We ran r²SCAN+rVV10 on triclinic RbNpH2Cl8 (P-1) and found that its intralayer electron effective mass is 18 m0, its m*_DOS (electrons) is 11 m0, its effective conduction band density of states (300 K) is 9.4e+20 cm⁻³, its energy separation to the next conduction band of the same spin is 0.03 eV, its hole DOS effective mass is 16 m0 and its effective DOS Nv (T = 300 K) is 1.6e+21 cm⁻³.